First-principles data

We ran r2SCAN + SOC on holes in La2SiO5 (space group C2/c) and found that its absolute Seebeck coefficient S(T = 300 K) at doping level N = 1e+18 cm⁻³ is 645 μV K⁻¹, its absolute Seebeck coefficient S(T = 300 K) at doping level N = 1e+19 cm⁻³ is 447 μV K⁻¹, its absolute Seebeck coefficient S(T = 300 K) at doping level N = 1e+20 cm⁻³ is 253 μV K⁻¹ and its absolute Seebeck coefficient S(T = 300 K) at doping level N = 1e+21 cm⁻³ is 77 μV K⁻¹.
We ran HSE06 + SOC on electrons in Cu3AsO4 (space group I-42m) and found that its absolute Seebeck coefficient S(T = 300 K) at doping level N = 1e+18 cm⁻³ is -343 μV K⁻¹, its absolute Seebeck coefficient S(T = 300 K) at doping level N = 1e+19 cm⁻³ is -160 μV K⁻¹ and its absolute Seebeck coefficient S(T = 300 K) at doping level N = 1e+20 cm⁻³ is -45 μV K⁻¹.
We ran r2SCAN + SOC on hole transport in BaAg2TiF8 (space group P2/m, No. 10) (remark: The holes are so heavy that they may hop rather than move in bands, which the calculation assumes) and found that its absolute Seebeck coefficient S(T = 300 K) at doping level N = 1e+18 cm⁻³ is 773 μV K⁻¹, its absolute Seebeck coefficient S(T = 300 K) at doping level N = 1e+19 cm⁻³ is 574 μV K⁻¹, its absolute Seebeck coefficient S(T = 300 K) at doping level N = 1e+20 cm⁻³ is 376 μV K⁻¹ and its absolute Seebeck coefficient S(T = 300 K) at doping level N = 1e+21 cm⁻³ is 173 μV K⁻¹.
When CB electrons in PbV2O6 (lead metavanadate) (space group C2/m, No. 12) is calculated with HSE06 + SOC (remark: The electrons are so heavy that they may hop rather than move in bands, which the calculation assumes), the absolute Seebeck coefficient S(T = 300 K) at doping level N = 1e+18 cm⁻³ is -773 μV K⁻¹, the absolute Seebeck coefficient S(T = 300 K) at doping level N = 1e+19 cm⁻³ is -575 μV K⁻¹, the absolute Seebeck coefficient S(T = 300 K) at doping level N = 1e+20 cm⁻³ is -377 μV K⁻¹ and the absolute Seebeck coefficient S(T = 300 K) at doping level N = 1e+21 cm⁻³ is -186 μV K⁻¹.
When CB electrons in Sr2MgSbAs (space group Cmc21, No. 36) is calculated with r2SCAN + SOC, the absolute Seebeck coefficient S(T = 300 K) at doping level N = 1e+18 cm⁻³ is -405 μV K⁻¹, the absolute Seebeck coefficient S(T = 300 K) at doping level N = 1e+19 cm⁻³ is -216 μV K⁻¹, the absolute Seebeck coefficient S(T = 300 K) at doping level N = 1e+20 cm⁻³ is -78 μV K⁻¹ and the absolute Seebeck coefficient S(T = 300 K) at doping level N = 1e+21 cm⁻³ is -37 μV K⁻¹.
When hole transport in α-zirconium oxide phosphate is calculated with HSE06 + SOC, the absolute Seebeck coefficient S(T = 300 K) at doping level N = 1e+18 cm⁻³ is 704 μV K⁻¹, the absolute Seebeck coefficient S(T = 300 K) at doping level N = 1e+19 cm⁻³ is 506 μV K⁻¹, the absolute Seebeck coefficient S(T = 300 K) at doping level N = 1e+20 cm⁻³ is 308 μV K⁻¹ and the absolute Seebeck coefficient S(T = 300 K) at doping level N = 1e+21 cm⁻³ is 125 μV K⁻¹.
We ran r2SCAN + SOC on CB electrons in Sr2P2Se6 (space group P21/c, No. 14) and found that its absolute Seebeck coefficient S(T = 300 K) at doping level N = 1e+18 cm⁻³ is -622 μV K⁻¹, its absolute Seebeck coefficient S(T = 300 K) at doping level N = 1e+19 cm⁻³ is -424 μV K⁻¹, its absolute Seebeck coefficient S(T = 300 K) at doping level N = 1e+20 cm⁻³ is -231 μV K⁻¹ and its absolute Seebeck coefficient S(T = 300 K) at doping level N = 1e+21 cm⁻³ is -79 μV K⁻¹.
When hole transport in Li2SnSe3 (space group Cc, No. 9) is calculated with HSE06 + SOC, the absolute Seebeck coefficient S(T = 300 K) at doping level N = 1e+18 cm⁻³ is 494 μV K⁻¹, the absolute Seebeck coefficient S(T = 300 K) at doping level N = 1e+19 cm⁻³ is 300 μV K⁻¹, the absolute Seebeck coefficient S(T = 300 K) at doping level N = 1e+20 cm⁻³ is 132 μV K⁻¹ and the absolute Seebeck coefficient S(T = 300 K) at doping level N = 1e+21 cm⁻³ is 53 μV K⁻¹.
We ran HSE06 + SOC on CB electrons in PbTe2 (space group Pa-3, No. 205) and found that its absolute Seebeck coefficient S(T = 300 K) at doping level N = 1e+18 cm⁻³ is -106 μV K⁻¹, its absolute Seebeck coefficient S(T = 300 K) at doping level N = 1e+19 cm⁻³ is -112 μV K⁻¹, its absolute Seebeck coefficient S(T = 300 K) at doping level N = 1e+20 cm⁻³ is -147 μV K⁻¹ and its absolute Seebeck coefficient S(T = 300 K) at doping level N = 1e+21 cm⁻³ is -77 μV K⁻¹.
When electrons in GaAlAsP (space group R3m) is calculated with HSE06 + SOC, the absolute Seebeck coefficient S(T = 300 K) at doping level N = 1e+18 cm⁻³ is -498 μV K⁻¹, the absolute Seebeck coefficient S(T = 300 K) at doping level N = 1e+19 cm⁻³ is -301 μV K⁻¹, the absolute Seebeck coefficient S(T = 300 K) at doping level N = 1e+20 cm⁻³ is -123 μV K⁻¹ and the absolute Seebeck coefficient S(T = 300 K) at doping level N = 1e+21 cm⁻³ is -42 μV K⁻¹.
We ran r2SCAN + SOC on electrons in KI (space group Fm-3m) and found that its absolute Seebeck coefficient S(T = 300 K) at doping level N = 1e+18 cm⁻³ is -354 μV K⁻¹, its absolute Seebeck coefficient S(T = 300 K) at doping level N = 1e+19 cm⁻³ is -169 μV K⁻¹ and its absolute Seebeck coefficient S(T = 300 K) at doping level N = 1e+20 cm⁻³ is -48 μV K⁻¹.
When electrons in Ca6SnO8 (space group Fm-3m) is calculated with r2SCAN + SOC, the absolute Seebeck coefficient S(T = 300 K) at doping level N = 1e+18 cm⁻³ is -382 μV K⁻¹, the absolute Seebeck coefficient S(T = 300 K) at doping level N = 1e+19 cm⁻³ is -193 μV K⁻¹ and the absolute Seebeck coefficient S(T = 300 K) at doping level N = 1e+20 cm⁻³ is -59 μV K⁻¹.
When hole transport in Sr5As4 (space group Cmce, No. 64) is calculated with HSE06 + SOC, the absolute Seebeck coefficient S(T = 300 K) at doping level N = 1e+18 cm⁻³ is 537 μV K⁻¹, the absolute Seebeck coefficient S(T = 300 K) at doping level N = 1e+19 cm⁻³ is 338 μV K⁻¹, the absolute Seebeck coefficient S(T = 300 K) at doping level N = 1e+20 cm⁻³ is 143 μV K⁻¹ and the absolute Seebeck coefficient S(T = 300 K) at doping level N = 1e+21 cm⁻³ is 14 μV K⁻¹.
When hole transport in BaCdSbF (space group P4/nmm, No. 129) is calculated with r2SCAN + SOC (remark: The undoped crystal's own electrons and holes change the coefficient by 10 μV/K or more up to 10¹⁹ per cm³ at 600 K and up to 10¹⁹ at 900 K, and the second set's often at heavier doping and lower temperature too. Those values, of which some even have their sign reversed, hang on the gap, and on giving electrons and holes the same relaxation time. r2SCAN usually makes a gap too narrow. HSE06 gives these bands a gap of 0.65 eV), the absolute Seebeck coefficient S(T = 300 K) at doping level N = 1e+18 cm⁻³ is 458 μV K⁻¹, the absolute Seebeck coefficient S(T = 300 K) at doping level N = 1e+19 cm⁻³ is 262 μV K⁻¹, the absolute Seebeck coefficient S(T = 300 K) at doping level N = 1e+20 cm⁻³ is 86 μV K⁻¹ and the absolute Seebeck coefficient S(T = 300 K) at doping level N = 1e+21 cm⁻³ is 38 μV K⁻¹.
We ran r2SCAN + SOC on hole transport in SrCaZnSbAs (space group Cmc21, No. 36) (remark: The undoped crystal's own electrons and holes change the coefficient by 10 μV/K or more up to 10¹⁸ per cm³ at 900 K, and the second set's often at heavier doping and lower temperature too. Those values hang on the gap, and on giving electrons and holes the same relaxation time. r2SCAN usually makes a gap too narrow. HSE06 gives these bands a gap of 0.83 eV) and found that its absolute Seebeck coefficient S(T = 300 K) at doping level N = 1e+18 cm⁻³ is 328 μV K⁻¹, its absolute Seebeck coefficient S(T = 300 K) at doping level N = 1e+19 cm⁻³ is 156 μV K⁻¹ and its absolute Seebeck coefficient S(T = 300 K) at doping level N = 1e+20 cm⁻³ is 69 μV K⁻¹.
We ran r2SCAN + SOC on CB electrons in Sc3GaO6 (space group R-3, No. 148) and found that its absolute Seebeck coefficient S(T = 300 K) at doping level N = 1e+18 cm⁻³ is -726 μV K⁻¹, its absolute Seebeck coefficient S(T = 300 K) at doping level N = 1e+19 cm⁻³ is -528 μV K⁻¹, its absolute Seebeck coefficient S(T = 300 K) at doping level N = 1e+20 cm⁻³ is -331 μV K⁻¹ and its absolute Seebeck coefficient S(T = 300 K) at doping level N = 1e+21 cm⁻³ is -144 μV K⁻¹.